orthorhombic As2 Rb2 Si1 in Ibam, #72 was studied in a fit to the RPA's screening (on r2SCAN's bands), where its inverse range of the screening equals 1.11 Å⁻¹.